Simulation summary

Within r²SCAN and r²SCAN+rVV10, MgCdTeSe (Cc) is found to have a maximum Pockels coefficient r_max of 3.43 pm/V, a maximum electro-optic figure of merit n³r of 46.1 pm/V and a highest n³r normalized by the relative permittivity in the field direction of 5.43 pm/V.
Within r²SCAN+rVV10, BiSAt (P2_1/m) is found to have a valence-band density-of-states effective mass of 3.8 m_0, an effective density of states in the valence band at room temperature of 1.9e+20 cm^-3 and a ΔE(VB1–VB2) of 0.01 eV.